{"compound": "LaYZn2As2O2", "space_group": "P4mm", "system": "C on As's site, site 1b at 0.5 0.5 0.8", "method": "r2SCAN with HSE06 band edges", "(0/1-) level relative to the valence band maximum [eV]": 0.01, "(0/1-) level's depth below the conduction band minimum [eV]": 1.56}
{"compound": "SiC", "space_group": "P63mc", "system": "Au migration by the interstitial mechanism, 4H, charge +1", "method": "r²SCAN", "migration barrier in the (0 0 1) plane [eV]": 0.90, "Em (3D, upper bound) [eV]": 1.79}